According to PET-OMat-S (machine-learned potential), Co2 Ni1 Pd2 in R3m has a volume of the unit cell (hexagonal axes) of 192.2 Å³ and a number of formula units Z of 3.
At the DFT-HSE06 level, Ba1 In1 Mg1 Pt2 in I-4m2 shows a conventional cell volume of 235.1 Å³ and a number of atoms in the cell of 10.